{"compound": "Ho3 Pt4", "space_group": "R-3, No. 148", "method": "r2SCAN with the coupling to phonons", "γ (r2SCAN) [mJ/(mol K²)]": 7.10}
{"compound": "Cu1 N7 P4", "space_group": "Pmn2_1, No. 31", "system": "p-type carriers", "method": "r2SCAN with spin–orbit coupling", "maximum S²σ/τ at 300 K [×10¹⁰ W/(m K² s)]": 19, "maximum S²σ/τ at 600 K [×10¹⁰ W/(m K² s)]": 23, "maximum S²σ/τ at 900 K [×10¹⁰ W/(m K² s)]": 21}
{"compound": "Ge4 Hf2 Ni4 Ti1", "space_group": "Immm, No. 71", "system": "neutral Ni antisite on the Ge site (9-fold site), 33-atom simulation cell, with respect to the elemental phases", "method": "r2SCAN meta-GGA", "energy of formation [eV]": 1.89}
{"compound": "Ca1 Hf1 Sb1", "space_group": "P4/nmm, No. 129", "method": "r2SCAN+rVV10", "Drude plasma energy ħΩ_p [eV]": 2.88, "root-mean-square Fermi velocity [×10⁵ m/s]": 5.37, "bulk resistivity × electron mean free path [×10⁻¹⁶ Ω m²]": 32.3, "ħω_p,min [eV]": 0.85, "largest principal plasma frequency [eV]": 3.47, "ρλ along the most favorable axis [×10⁻¹⁶ Ω m²]": 22.1}
{"compound": "As1 Ni1 O2", "space_group": "R-3m, No. 166", "method": "r2SCAN+U", "ħω_p (intraband, unscreened) [eV]": 5.12, "lowest bare plasma energy over all polarisations [eV]": 3.68, "lowest bulk plasmon energy [eV]": 19.27, "plasmonic figure of merit −ε′/ε″ at 633 nm": 0.60, "percentage of solar radiation absorbed by an opaque slab [%]": 44, "daylight transmission at 10 nm thickness [%]": 55}
{"compound": "NdCoC2", "space_group": "Cc", "method": "r2SCAN meta-GGA", "remark": "4f moments left out", "d(log moment)/d(log volume)": 4.97, "modulus of hydrostatic compression [GPa]": 168}
{"compound": "HfZrO4", "space_group": "Pc", "system": "W on Hf's site next to Y on Hf's site, an ordered alloy", "method": "HSE06 hybrid DFT", "net spin magnetic moment ms at defect charge +1 [μ_B]": 0, "net spin magnetic moment ms at defect charge 0 [μ_B]": 1, "net spin magnetic moment ms at defect charge -1 [μ_B]": 2, "net spin magnetic moment ms at defect charge -2 [μ_B]": 3}
{"compound": "B2 Fe3 Pt1", "space_group": "Fmm2, No. 42", "method": "GGA-PBEsol", "polycrystalline longitudinal sound velocity [km/s]": 5.890, "vt (polycrystal) [km/s]": 2.855, "Debye temperature from elastic constants [K]": 448.7}
{"compound": "B3 Ga1 O12 Sc4", "space_group": "P-1, No. 2", "method": "MACE-MPA-0 (machine-learned potential)", "volume per atom [Å³/atom]": 12.3}
{"compound": "Cu1 Mg1 Te3 Y1", "space_group": "P2_1/m, No. 11", "method": "r2SCAN with spin–orbit coupling", "remark": "The undoped crystal's own electrons and holes change the coefficient by 10 μV/K or more up to 10¹⁸ per cm³ at 600 K and up to 10¹⁹ at 900 K, and the second set's often at heavier doping and lower temperature too. Those values hang on the gap, and on giving electrons and holes the same relaxation time. r2SCAN usually makes a gap too narrow. HSE06 gives these bands a gap of 0.88 eV", "electrical conductivity divided by relaxation time (undoped, third-best conducting axis, 300 K) [×10¹⁸ per Ω m s]": 1.5e-05, "electrical conductivity divided by relaxation time (undoped, third-best conducting axis, 600 K) [×10¹⁸ per Ω m s]": 0.0055, "electrical conductivity divided by relaxation time (undoped, third-best conducting axis, 900 K) [×10¹⁸ per Ω m s]": 0.048}
{"compound": "In4 Mg3", "space_group": "Cmmm, No. 65", "method": "r2SCAN meta-GGA", "ratio of absorption cross-section to particle volume for a small sphere suspended in water at wavelengths of 400 to 700 nm [μm²/μm³]": 6.1, "ratio of absorption cross-section to particle volume for a small sphere suspended in water at wavelengths of 700 to 1350 nm [μm²/μm³]": 1.8}
{"compound": "K3NaTe4", "space_group": "Immm", "method": "HSE06 hybrid DFT", "theoretical electronic band gap [eV]": 0.63}